First-principles data

DFT (LDA) run on ZnAt2 (space group P-3m1) finished: frequency of the lowest Γ-point optical mode (negative values denote imaginary frequencies) = 43.11 1/cm, average ε∞ = 8.555, zero-frequency electronic refractive index (directional average) = 2.925